Simulation summary

With DFT-PBEsol, we obtain for SnHg2SiP4 [No. 40] a relative energy vs. I-4 ordering of 35.45 meV atom⁻¹.